DFT results

compound	space group	case	method	remark	result
amorphous CoHfNbSi (atomic ratio Co:Hf:Nb:Si = 60:19:16:5)	-	-	r2SCAN meta-GGA	a learned potential made the glass	density 10.3 g/cm³
LiAuTe	F-43m	-	PET-MAD-S 1.6 (machine-learned potential)	-	lowest optical phonon at the zone centre (negative if imaginary) 90.51 cm⁻¹
Ba3Sc2TaO9	P-3m1	(10-10) surface plane, 2 O termination above BaScO, 2 O and BaTaO	r2SCAN meta-GGA	-	work function 5.49 eV
Sr4GaNbO8	P21/c	-	HSE06 hybrid DFT	-	calculated band gap 4.75 eV